Crystal	Symmetry	Functional	Total magnetic moment [μB/formula unit]
AuCrO2	#194	r2SCAN+U+rVV10	0.00
Bi2Fe4O9	P21/c	PBE+U	0.00
Cs3NaAu4	#123	r²SCAN	0.00
CaAs2O6	#162	SCAN	0.00